Simulation summary

crystal	symmetry	functional	result	observed
LiNO3	R-3, No. 148	r2SCAN+rVV10	density 2.13 g/cm³; energy above competing phases 92 meV/atom; cohesive energy 3.99 eV/atom	LiNO3 (R-3c): density 2.38 g/cm³ (given as specific gravity)
C16H12N2S4	P-1, No. 2	r2SCAN+rVV10	energy of formation 0.02 eV/atom	-